- Zr3PtCu2Zn3 (#189): TM unit-cell volume 146.2 Å³, number of atoms in the cell 9, volume per atom 16.25 Å³
- rutile RuO2: DFT-LDA unit-cell volume (6 atoms) 60.51 Å³, volume per atom 10.08 Å³
- Ga3AlN3Sb (#156): DFT-LDA unit-cell volume (Z = 1) 117.5 Å³
- HfV4N5 (I4/m): LAK unit-cell volume (20 atoms) 193.7 Å³
- Al2PBi (I-42d): GGA-PBEsol unit-cell volume (16 atoms) 406.4 Å³, volume per atom 25.40 Å³
- TiVCu4In2 (P4/mmm): r2SCAN meta-GGA unit-cell volume 118.9 Å³, number of atoms in the cell 8
- ScGaO3 (P63cm): r2SCAN meta-GGA unit-cell volume 326.1 Å³, number of formula units Z 6, volume per atom 10.87 Å³
- YRh (P21/m): HSE06 hybrid DFT unit-cell volume 83.46 Å³, number of formula units Z 2, volume per atom 20.87 Å³
- MgCuZn2Se4 (#121): PET-OMat-S (machine-learned potential) unit-cell volume (16 atoms) 379.3 Å³, volume per atom 23.70 Å³
- CsCl-type TiCo: EAM (force field) unit-cell volume 28.36 Å³, number of formula units Z 1
- ZrPtSi (Pnma): PET-OMat-S (machine-learned potential) unit-cell volume (Z = 4) 198.4 Å³, volume per atom 16.54 Å³
- TaZrTe4 (#10): vdW-DF-cx unit-cell volume (Z = 1) 168.3 Å³
- cubic perovskite CsVF3: r²SCAN+D3(BJ) unit-cell volume (5 atoms) 76.72 Å³
- AuGaTe2 (Ibam): rev-vdW-DF2 unit-cell volume 454.7 Å³, number of formula units Z 4
- Al2RuFeO6 (C2/m): MACE-MPA-0 (machine-learned potential) unit-cell volume 251.1 Å³, number of formula units Z 2, volume per atom 12.56 Å³
- NaYb2F7 (Cmm2): r2SCAN meta-GGA unit-cell volume (Z = 2) 338.2 Å³, volume per atom 16.91 Å³
- Ca4CdHg3Ge4 (#121): SG4 unit-cell volume 558.1 Å³, number of formula units Z 2, volume per atom 23.25 Å³
- C6H8N2O4S (#11): r²SCAN+D3(BJ) unit-cell volume (42 atoms) 419.7 Å³, volume per atom 9.993 Å³
- Pb2TeI2 (#156): vdW-DF3-opt2 unit-cell volume 390.0 Å³, number of formula units Z 2
- Sr3Hf2Se7 (#139): PET-OMat-S (machine-learned potential) unit-cell volume 696.1 Å³, number of atoms in the cell 24, volume per atom 29.00 Å³
- TaVC2 (#166): PET-OMAD-S (machine-learned potential) unit-cell volume (hexagonal axes, Z = 3) 118.6 Å³, volume per atom 9.884 Å³
- VTaGe2 (#166): MACE-MPA-0 (machine-learned potential) unit-cell volume (hexagonal axes, 12 atoms) 199.8 Å³
- Fe2O2(TeO3) (P21/c): r²SCAN+U unit-cell volume (32 atoms) 404.2 Å³
- GaTaO4 (#30): GGA-PBEsol unit-cell volume (Z = 2) 127.6 Å³
- FrCs3Br4 (#65): GGA-PBEsol unit-cell volume 756.3 Å³, number of atoms in the cell 16
- Rb2CaMgSb2 (#115): PET-OMat-S (machine-learned potential) unit-cell volume 228.7 Å³, number of formula units Z 1
- Sn5S4Te (R-3m): HISS unit-cell volume (hexagonal axes) 772.3 Å³, number of formula units Z 3
- cubic antiperovskite Na3TeH: OFR2 unit-cell volume 100.2 Å³, number of atoms in the cell 5
- Rb3MoH7 (Fmm2): r2SCAN meta-GGA unit-cell volume 737.4 Å³, number of formula units Z 4
- Ag3In2BiO6 (#12): GGA-PBE unit-cell volume 394.6 Å³, number of formula units Z 2
- LaZn3As3 (#148): r2SCAN meta-GGA unit-cell volume (hexagonal axes) 954.2 Å³, number of formula units Z 6, volume per atom 22.72 Å³
- CaCoO2 (P4/mmm): vdW-DF-cx unit-cell volume 44.97 Å³, number of atoms in the cell 4